Computed values

Within DFT-r2SCAN, Be2Zn5S4Se3 (R3m, no. 160) is found to have a volume of the unit cell (hexagonal axes) of 814.2 Å³, a number of atoms in the cell of 42 and a volume per atom of 19.39 Å³.

LaAcO2Te (Pmmn, no. 59) was studied in r²SCAN+rVV10, where its unit cell volume (20 atoms) equals 464.4 Å³.

Within DFT-PBEsol, the potassium lead arsenide KPbAs (P4_2/mmc, no. 131) is found to have a cell volume V (6 atoms) of 207.1 Å³.

Within DFT-r2SCAN, the holmium copper germanide Ho2CuGe6 (Amm2, no. 38) is found to have a unit cell volume (18 atoms) of 344.3 Å³ and a volume per atom of 19.13 Å³.

Within DFT-PBEsol, Ge4Si3 (R3m, no. 160) is found to have a unit-cell volume (hexagonal axes) of 903.0 Å³ and a number of formula units Z of 6.

RbCd4P2As (R-3m, no. 166) was studied in PBEsol+D3(BJ), where its unit cell volume (hexagonal axes) equals 576.4 Å³, its number of formula units Z equals 3 and its volume per atom equals 24.02 Å³.

the Ta-Nb-Ru-Pt compound TaNbRu4Pt2 (I4/mmm, no. 139) was studied in DFT-r2SCAN, where its unit-cell volume equals 236.1 Å³ and its number of formula units Z equals 2.

the lutetium tantalum oxide Lu3TaO7 (P1, no. 1) was studied in DFT-HSE06, where its volume of the unit cell equals 275.7 Å³ and its number of atoms in the cell equals 22.

Within DFT-r2SCAN, Sc3AuZn2 (P4/mmm) is found to have a unit cell volume (6 atoms) of 112.5 Å³ and a volume per atom of 18.75 Å³.

Within r²SCAN+U, the cesium nickel palladium fluoride Cs2NiPdF6 (P4/mmm, no. 123) is found to have a unit cell volume (10 atoms) of 156.6 Å³.

PtNiPb2O6 (R3) was studied in DFT-r2SCAN, where its cell volume V (hexagonal axes, Z = 3) equals 374.8 Å³.

Within PBE+D3(BJ), P2Pd (I4/mmm, no. 139) is found to have a unit cell volume of 86.90 Å³ and a number of atoms in the cell of 6.